First-principles data

C on O's site in BaTiO3 [C2221] (site 8c at 0.0 0.16 0.92) was studied in HSE06, where its (4+/2+) charge transition level above the VBM equals 2.47 eV, its (4+/2+) charge transition level below the CBM equals 1.13 eV, its (2+/+) charge transition level above the VBM equals 2.57 eV and its (2+/+) charge transition level below the CBM equals 1.03 eV. F on S's site in Tl2SiS3 [P-1] (site 2i at 0.3 0.75 0.6) was studied in r2SCAN+rVV10 with HSE06 band edges, where its (+/−) charge transition level above the VBM equals 2.15 eV and its (+/−) charge transition level below the CBM equals 0.49 eV. Within DD-RSH-CAM, an Al atom occupying a Ge lattice site (Al(Ge)) in rutile GeO₂ [#136] (remark: further charges may be stable) is found to have a (0/−) charge transition level above the VBM of 1.49 eV and a (0/−) charge transition level below the CBM of 3.64 eV. Within HSE06, an Al atom occupying a Sn lattice site (Al(Sn)) in potassium tin oxide (K₄SnO₄) [#2] is found to have a (0/−) charge transition level above the VBM of 2.02 eV and a (0/−) charge transition level below the CBM of 1.99 eV. Within HSE06, the Al vacancy (V(Al)) in aluminum arsenide (AlAs) (remark: further charges may be stable) is found to have a (+/−) charge transition level above the VBM of 0.78 eV, a (+/−) charge transition level below the CBM of 1.31 eV, a (−/2−) charge transition level above the VBM of 1.26 eV, a (−/2−) charge transition level below the CBM of 0.84 eV, a (2−/3−) charge transition level above the VBM of 1.42 eV and a (2−/3−) charge transition level below the CBM of 0.67 eV. A S atom occupying a F lattice site (S(F)) in C₆H₂PO₂F₅ [#4] (position 2a, x/a = 0.22, y/b = 0.74, z/c = 0.64) was studied in r2SCAN+rVV10 with HSE06 band edges, where its (+/0) charge transition level above the VBM equals 0.57 eV, its (+/0) charge transition level below the CBM equals 4.47 eV, its (0/−) charge transition level above the VBM equals 2.83 eV and its (0/−) charge transition level below the CBM equals 2.21 eV. The O vacancy (V(O)) in layered NbLiO₂ was studied in r2SCAN with HSE06 band edges, where its (0/−) charge transition level above the VBM equals 1.65 eV, its (0/−) charge transition level below the CBM equals 0.75 eV, its (−/2−) charge transition level above the VBM equals 2.16 eV and its (−/2−) charge transition level below the CBM equals 0.24 eV. Within PBE0, Al on Zr's site next to Ta on Zr's site in monoclinic ZrO2 [P21/c] (remark: the host may rearrange around Al_Zr–Ta_Zr(+2)) is found to have a (2+/+) charge transition level above the VBM of 0.75 eV. Within r2SCAN+rVV10 with HSE06 band edges, Al vacancy in YMgAlSe4 [Imma] (remark: further charges may be stable) is found to have a (3+/2+) charge transition level above the VBM of 0.07 eV, a (3+/2+) charge transition level below the CBM of 1.33 eV, a (2+/+) charge transition level above the VBM of 0.34 eV and a (2+/+) charge transition level below the CBM of 1.06 eV. N on O's site in Mg3ZnO4 [Cmmm] (site 4h at 0.25 0 0.5) was studied in HSE06, where its (+/0) charge transition level above the VBM equals 1.10 eV, its (+/0) charge transition level below the CBM equals 4.19 eV, its (0/−) charge transition level above the VBM equals 1.97 eV and its (0/−) charge transition level below the CBM equals 3.32 eV. Within HSE06, the Na vacancy (Vac(Na)) in VNaO₂F₂ [#4] is found to have a (0/−) charge transition level above the VBM of 1.30 eV and a (0/−) charge transition level below the CBM of 2.56 eV. The Te vacancy (V(Te)) in Sb₂Te₂S [#166] was studied in r2SCAN+rVV10 with HSE06 band edges (remark: further charges may be stable), where its (2+/0) charge transition level above the VBM equals 0.29 eV and its (2+/0) charge transition level below the CBM equals 0.17 eV.